Simulation summary

| Crystal | Space group | System | Functional | Longest W–X distance (X = first-shell neighbor) [Å] | Strain averaged over the two transverse directions [%] |
|---|---|---|---|---|---|
| Mo<sub>2</sub>W<sub>3</sub> | Fmmm, no. 69 | under uniaxial strain of -1.5% in the [001] direction | r²SCAN | 2.760 | 0.464 |